Calculated properties

Ti₄Cr₄C₃N (I4mm, #107) by MACE-MPA-0 (machine-learned potential) => unit cell volume 259.3 Å³, number of atoms in the cell 24